| Compound | Symmetry | System | Theory | Atom-projected moment m of the Co atoms closest to the surface [Bohr magnetons] |
|---|---|---|---|---|
| YCo2Ge2 | I4/mmm | (001) surface, ending in half a plane of Y over Ge | DFT (r2SCAN) | 1.04 |